At the r2SCAN+rVV10 level, CsCdAuSe$_2$ [Cmme, No. 67] shows a formation energy per atom of -0.84 eV atom⁻¹.
At the hybrid DFT (HSE06) level, the (010) face of dialuminum triselenide [Cc, No. 9] (Al-terminated, with AlSe$_3$ beneath, from the bulk band edges) shows a surface electron affinity χ of 3.36 eV.